With r2SCAN meta-GGA, we obtain for SSn3Y5 (space group P6_3/mcm) a number of 3p electrons per sulfur atom in filled states of 4.6 and an occupied S 3p band center relative to the Fermi level of -4.92 eV.

Calculations on Ac2MgO6Sn (space group P2_1/c) with r2SCAN meta-GGA yield a number of 6d electrons per actinium atom in filled states of 1.1, a centre of gravity of the occupied Ac 6d states with respect to the top of the valence band of -2.16 eV, a number of 5f electrons per actinium atom in filled states of 0.4, a centre of gravity of the occupied Ac 5f states with respect to the top of the valence band of -1.85 eV, a number of 5s electrons per tin atom in filled states of 0.5 and a centre of gravity of the occupied Sn 5s states with respect to the top of the valence band of -6.05 eV.